Calculated properties

1. CoAu<sub>5</sub> (Cmmm, No. 65): r²SCAN+rVV10 (remark: not the ground state) unit cell volume (Z = 2) 197.6 Å³